DFT results

With r2SCAN+U shifted to the HSE06 gap, we obtain for BaCoO3 in #63 a refractive index at 589 nm (along a) of 2.27, a refractive index at 589 nm (along b) of 2.26 and a refractive index at 589 nm (along c) of 2.54. With DFT-r2SCAN, we obtain for GdAgGa2Al in I-4m2 a lowest optical phonon at the zone centre (negative if imaginary) of 69.34 cm⁻¹.